Simulation summary

Zr3Sn2N2(0001) (R-3m, rhombohedral) by the study of adsorption in HSE06+D4 (starting from r²SCAN's structures) -> HSE06+D4 adsorption energy of hydrogen -0.06 eV, HSE06-D4 adsorption energy of OH 0.11 eV, hydrogen adsorption energy minus OH adsorption energy from HSE06 with the D4 dispersion correction -0.17 eV
ordered Mg0.25Zn0.75O(010) (Pmn2_1, orthorhombic) by the study of adsorption in HSE06+D4 (starting from r²SCAN's structures) (remark: at this coverage) -> HSE06+D4 adsorption energy of hydrogen 0.317 eV